Simulation summary

1. Na2PbHgCl6 (R3), +0.75% [1-100] uniaxial strain: PBEsol E_strain 0.087 meV atom⁻¹, stress along the uniaxial loading direction (positive for tension) 0.139 GPa
2. Ti6NiAl (Pm-3), +1% (001) biaxial strain, out-of-plane dimension fixed: MEAM (force field) E_strain 3.210 meV atom⁻¹, mean in-plane stress (negative in compression) 3.089 GPa